Calculated properties

* rock-salt KCl (Fm-3m): PET-OMat-S (machine-learned potential) unit cell volume (Z = 4) 260.4 Å³
* InGa₂AlP₄ (I4̄): MACE-MPA-0 (machine-learned potential) unit cell volume 356.3 Å³, number of formula units Z 2
* LiCuSO₄ (I4̄): vdW-DF unit cell volume (Z = 2) 186.8 Å³
* CsP5 (Pmc21): r2SCAN+rVV10 unit cell volume 641.0 Å³, number of atoms in the cell 24, volume per atom 26.71 Å³
* La₂Mg₃Os (P4/mmm): r²SCAN unit cell volume 155.9 Å³, number of formula units Z 1
* Cd₂La₂CuAgP₄ (Cm): r2SCAN+rVV10 unit cell volume 433.3 Å³, number of atoms in the cell 20
* hexagonal lanthanum oxysulfide: PET-OMAD-S (machine-learned potential) unit cell volume 98.04 Å³, number of atoms in the cell 5, volume per atom 19.61 Å³
* GaAs (gallium arsenide): PBE+D3(BJ) unit cell volume (8 atoms) 184.8 Å³
* C₂₀H₂₀N₂O₆ (P1̄): r2SCAN+rVV10 unit cell volume (48 atoms) 412.8 Å³
* rhombohedral lanthanum ferrite (R3̄c): PBE+U unit cell volume (hexagonal axes) 372.0 Å³, number of atoms in the cell 30
* NaFeO₂ (sodium ferrite) (C2/m): MACE-MPA-0 (machine-learned potential) (remark: doubtful) unit cell volume (Z = 2) 90.22 Å³
* Cu₂NiMnO₄ (P2/m): r2SCAN+U unit cell volume (8 atoms) 85.92 Å³